Simulation summary

intermetallic BaSr₂Hg₃ (P-3m1) by PET-OMAD-S (machine-learned potential) => unit cell volume 189.0 Å³, number of formula units Z 1
scandium aluminum nitride ScAlN₂ (P3m1) by PET-MAD-S 1.6 (machine-learned potential) => volume of the unit cell 49.50 Å³, number of formula units Z 1, volume per atom 12.38 Å³
Li3In2 (R-3m) by PBEsol => volume of the unit cell (hexagonal axes) 276.4 Å³, number of atoms in the cell 15
intermetallic Ca₄Zn (I4/mmm) by r2SCAN => unit cell volume 352.4 Å³, number of atoms in the cell 10
CaSn2Zn3O6 (P4mm) by r2SCAN+D3(BJ) => cell volume 187.2 Å³, number of atoms in the cell 12
strontium palladium copper germanide Sr₂Pd₂CuGe₃ (Pm) by r2SCAN => unit-cell volume (Z = 1) 167.6 Å³
intermetallic Ti₃Ru₅Al₂ (P4/mmm) by r2SCAN => unit-cell volume (10 atoms) 140.1 Å³
strontium hafnium aluminum oxide Sr₂HfAlO₆ (Fm-3m) by SCAN => unit cell volume (Z = 4) 488.2 Å³, volume per atom 12.21 Å³
Fe₂Bi₃SbF₁₆ (Cm) by r2SCAN => volume of the unit cell (Z = 2) 641.9 Å³
Ni3Cu3Sn2 (R-3m) by PET-OMat-S (machine-learned potential) => unit cell volume (hexagonal axes, 24 atoms) 326.7 Å³
cadmium zinc selenide Cd₂ZnSe₃ (P3m1) by Stillinger-Weber (force field) => volume of the unit cell (6 atoms) 155.4 Å³
lanthanum yttrium aluminum oxide LaYAl₂O₆ (Pmc2₁) by r2SCAN => cell volume (60 atoms) 633.6 Å³
HfWCu (P4/nmm) by PET-MAD-S 1.6 (machine-learned potential) => unit cell volume (Z = 2) 97.03 Å³
barium zirconium titanium oxide Ba₂ZrTiO₆ (Fm-3m) by PET-MAD-S 1.6 (machine-learned potential) => cell volume 549.0 Å³, number of formula units Z 4
nickel zinc germanide Ni₂ZnGe (P4/mmm) by r2SCAN => unit-cell volume (4 atoms) 47.41 Å³
erbium nickel scandium oxide ErNi₂ScO₅ (P2/c) by HSE06 => volume of the unit cell 401.4 Å³, number of atoms in the cell 36
intermetallic MnPtPdNi (P2/m) by MACE-MPA-0 (machine-learned potential) => cell volume (4 atoms) 57.04 Å³
SnPSe2 (P21/m) by SevenNet-l3i5 (machine-learned potential) => unit cell volume 218.8 Å³, number of formula units Z 2, volume per atom 27.36 Å³
barium lanthanum manganese oxide BaLaMnO₄ (I4mm) by PBEsol => unit-cell volume 194.4 Å³, number of atoms in the cell 14, volume per atom 13.89 Å³
hafnium zirconium germanide HfZrGe₂ (Pmc2₁) by PBEsol => unit cell volume 144.5 Å³, number of atoms in the cell 8
AuCu4In2Sn (Pmm2) by PBEsol => volume of the conventional unit cell (8 atoms) 141.7 Å³
Sc₂BN₃ (P-3m1) by MACE-MPA-0 (machine-learned potential) => cell volume 57.95 Å³, number of formula units Z 1
KTiZrSnO6 (Cm) by LDA => unit cell volume 381.9 Å³, number of atoms in the cell 20, volume per atom 19.09 Å³
titanium niobium tantalum nitride TiNb₂Ta₂N₅ (P3m1) by PBEsol => unit cell volume 104.3 Å³, number of atoms in the cell 10
ZnGa₂S₄ (zinc thiogallate) (P-42m) by CHGNet 0.3.0 (machine-learned potential) => cell volume (Z = 1) 153.7 Å³
rock-salt yttrium monotelluride (Fm-3m) by LDA => unit-cell volume (Z = 4) 219.1 Å³
rubidium strontium niobium oxide RbSr₂Nb₃O₁₀ (P4/mmm) by r2SCAN => conventional cell volume (16 atoms) 235.8 Å³
copper silver oxide CuAg₃O₂ (C2/m) by HSEsol => unit cell volume 174.2 Å³, number of atoms in the cell 12, volume per atom 14.51 Å³
inverse perovskite Ba3PbO (Pm-3m) by MACE-MPA-0 (machine-learned potential) => unit cell volume 169.4 Å³, number of formula units Z 1
Ag₃AsS₄ (silver thioarsenate) (Pmn2₁) by HSE06 => unit cell volume (16 atoms) 368.8 Å³
Be₄Te₃Se (P-4m2) by r2SCAN+rVV10 => unit cell volume 168.1 Å³, number of atoms in the cell 8
ScSb₃STe₅ (R3m) by PBE+D3(BJ) => unit cell volume (hexagonal axes, Z = 3) 873.7 Å³